DFT results

compound; symmetry; theory; result
rhombohedral Co₂FeGeO₆; R3; r2SCAN+U; "unit cell volume (hexagonal axes, 30 atoms) 288.0 Å³; volume per atom 9.600 Å³"
1T'-MoTe₂; -; vdW-DF3-opt2; unit cell volume (Z = 4) 304.6 Å³
Zr3Ti3Sn2Si; P-62m; WC; unit cell volume (9 atoms) 175.0 Å³
orthorhombic Ti₅TaRu₆; Immm; PET-OMat-S (machine-learned potential); "unit cell volume 356.8 Å³; number of atoms in the cell 24"